First-principles data

Compound	Symmetry	System	Method	Result
FeAsP	P21/c, #14	temperature: 600 K	DFT-r2SCAN	phonon frequency at 50% of cumulative κ_lat (grain size 100 nm) 131 cm-1; phonon frequency at 90% of cumulative κ_lat (grain size 100 nm) 264 cm-1
Zn2In2S5	R3m, #160	temperature: 300 K	r²SCAN+rVV10	phonon frequency at 50% of cumulative κ_lat (grain size 100 nm) 67 cm-1; phonon frequency at 90% of cumulative κ_lat (grain size 100 nm) 116 cm-1
GeSb4S7	P21/m	at 300 K	r²SCAN+rVV10	phonon frequency at 50% of cumulative κ_lat (grain size 100 nm) 41 cm-1; phonon frequency at 90% of cumulative κ_lat (grain size 100 nm) 111 cm-1
Sr3Ta6Si4O26	P-62m, #189	temperature: 300 K	DFT-r2SCAN	phonon frequency at 50% of cumulative κ_lat (grain size 100 nm) 148 cm-1; phonon frequency at 90% of cumulative κ_lat (grain size 100 nm) 658 cm-1
Rb3AsSe4	Pnma, #62	temperature: 300 K	r²SCAN+rVV10	phonon frequency at 50% of cumulative κ_lat (grain size 100 nm) 21 cm-1; phonon frequency at 90% of cumulative κ_lat (grain size 100 nm) 66 cm-1
Mg2TaN3	C2/c, #15	temperature: 600 K	DFT-r2SCAN	phonon frequency at 50% of cumulative κ_lat (grain size 100 nm) 90 cm-1; phonon frequency at 90% of cumulative κ_lat (grain size 100 nm) 320 cm-1
Sr4SeS3	C2/m	at 600 K	r²SCAN+rVV10	phonon frequency at 50% of cumulative κ_lat (grain size 100 nm) 71 cm-1; phonon frequency at 90% of cumulative κ_lat (grain size 100 nm) 130 cm-1
CaSi2B2O8	P-1, #2	temperature: 600 K	DFT-r2SCAN	phonon frequency at 50% of cumulative κ_lat (grain size 100 nm) 154 cm-1; phonon frequency at 90% of cumulative κ_lat (grain size 100 nm) 759 cm-1
Ba4ZrSe6	R-3c, #167	temperature: 600 K	r²SCAN+rVV10	phonon frequency at 50% of cumulative κ_lat (grain size 100 nm) 40 cm-1; phonon frequency at 90% of cumulative κ_lat (grain size 100 nm) 122 cm-1
BaMg2Hf2O7	I4/mmm, #139	temperature: 300 K	DFT-r2SCAN	phonon frequency at 50% of cumulative κ_lat (grain size 100 nm) 133 cm-1; phonon frequency at 90% of cumulative κ_lat (grain size 100 nm) 382 cm-1
CrON	C2/m, #12	temperature: 600 K	DFT-r2SCAN	phonon frequency at 50% of cumulative κ_lat (grain size 100 nm) 187 cm-1; phonon frequency at 90% of cumulative κ_lat (grain size 100 nm) 362 cm-1
Ba2NiWO6	Fm-3m	at 600 K	r²SCAN+U	phonon frequency at 50% of cumulative κ_lat (grain size 100 nm) 81 cm-1; phonon frequency at 90% of cumulative κ_lat (grain size 100 nm) 397 cm-1
cobalt chromate	Cmcm, #63	temperature: 300 K	r²SCAN+U	phonon frequency at 50% of cumulative κ_lat (grain size 100 nm) 97 cm-1; phonon frequency at 90% of cumulative κ_lat (grain size 100 nm) 211 cm-1
NiCr3S6	R-3, #148	temperature: 300 K	DFT-r2SCAN	phonon frequency at 50% of cumulative κ_lat (grain size 100 nm) 77 cm-1; phonon frequency at 90% of cumulative κ_lat (grain size 100 nm) 155 cm-1
ScAlTeO6	P-31c, #163	temperature: 300 K	DFT-r2SCAN	phonon frequency at 50% of cumulative κ_lat (grain size 100 nm) 120 cm-1; phonon frequency at 90% of cumulative κ_lat (grain size 100 nm) 302 cm-1
PbPa2O6	P-3m1, #164	temperature: 300 K	DFT-r2SCAN	phonon frequency at 50% of cumulative κ_lat (grain size 100 nm) 94 cm-1; phonon frequency at 90% of cumulative κ_lat (grain size 100 nm) 417 cm-1
Dy2S3	Pnma	at 300 K	DFT-r2SCAN	phonon frequency at 50% of cumulative κ_lat (grain size 100 nm) 66 cm-1; phonon frequency at 90% of cumulative κ_lat (grain size 100 nm) 131 cm-1
SmEr3S6	P21/m, #11	temperature: 600 K	DFT-r2SCAN	phonon frequency at 50% of cumulative κ_lat (grain size 100 nm) 53 cm-1; phonon frequency at 90% of cumulative κ_lat (grain size 100 nm) 110 cm-1
CuAlTeSe	I212121, #24	temperature: 600 K	DFT-r2SCAN	phonon frequency at 50% of cumulative κ_lat (grain size 100 nm) 39 cm-1; phonon frequency at 90% of cumulative κ_lat (grain size 100 nm) 82 cm-1
CuMnVS4	Imma, #74	temperature: 600 K	DFT-r2SCAN	phonon frequency at 50% of cumulative κ_lat (grain size 100 nm) 60 cm-1; phonon frequency at 90% of cumulative κ_lat (grain size 100 nm) 151 cm-1
potassium lutetium sulfide	R-3m, #166	temperature: 300 K	DFT-r2SCAN	phonon frequency at 50% of cumulative κ_lat (grain size 100 nm) 73 cm-1; phonon frequency at 90% of cumulative κ_lat (grain size 100 nm) 137 cm-1
Y3Al5S12	Ia-3d, #230	temperature: 600 K	DFT-r2SCAN	phonon frequency at 50% of cumulative κ_lat (grain size 100 nm) 48 cm-1; phonon frequency at 90% of cumulative κ_lat (grain size 100 nm) 213 cm-1
ThHTeI	R3m, #160	temperature: 600 K	r²SCAN+rVV10	phonon frequency at 50% of cumulative κ_lat (grain size 100 nm) 45 cm-1; phonon frequency at 90% of cumulative κ_lat (grain size 100 nm) 92 cm-1
NaMnF4	P21/c, #14	temperature: 300 K	r²SCAN+U	phonon frequency at 50% of cumulative κ_lat (grain size 100 nm) 71 cm-1; phonon frequency at 90% of cumulative κ_lat (grain size 100 nm) 263 cm-1
Pt2IrO6	C2/m	at 600 K	r²SCAN+rVV10	phonon frequency at 50% of cumulative κ_lat (grain size 100 nm) 134 cm-1; phonon frequency at 90% of cumulative κ_lat (grain size 100 nm) 223 cm-1
MnGaAlSe4	I-4, #82	temperature: 600 K	r²SCAN+rVV10	phonon frequency at 50% of cumulative κ_lat (grain size 100 nm) 45 cm-1; phonon frequency at 90% of cumulative κ_lat (grain size 100 nm) 100 cm-1
Sr2MgSbAs	Cmc21, #36	temperature: 300 K	r²SCAN+rVV10	phonon frequency at 50% of cumulative κ_lat (grain size 100 nm) 56 cm-1; phonon frequency at 90% of cumulative κ_lat (grain size 100 nm) 115 cm-1
CsErSiS4	P212121, #19	temperature: 600 K	r²SCAN+rVV10	phonon frequency at 50% of cumulative κ_lat (grain size 100 nm) 43 cm-1; phonon frequency at 90% of cumulative κ_lat (grain size 100 nm) 173 cm-1
L10 MnPd	P4/mmm	at 300 K	DFT-r2SCAN	phonon frequency at 50% of cumulative κ_lat (grain size 100 nm) 118 cm-1; phonon frequency at 90% of cumulative κ_lat (grain size 100 nm) 183 cm-1
BaSrSi	Pnma, #62	temperature: 300 K	DFT-r2SCAN	phonon frequency at 50% of cumulative κ_lat (grain size 100 nm) 41 cm-1; phonon frequency at 90% of cumulative κ_lat (grain size 100 nm) 121 cm-1
KAlH4P4O14	P-1	at 300 K	r²SCAN+rVV10	phonon frequency at 50% of cumulative κ_lat (grain size 100 nm) 69 cm-1
FeGa	R-3m, #166	temperature: 600 K	DFT-r2SCAN	phonon frequency at 50% of cumulative κ_lat (grain size 100 nm) 54 cm-1; phonon frequency at 90% of cumulative κ_lat (grain size 100 nm) 159 cm-1